1. mercurous sulfate (Hg2SO4) (Pmma, no. 51): r2SCAN+D4 net magnetisation 0.00 μB per formula unit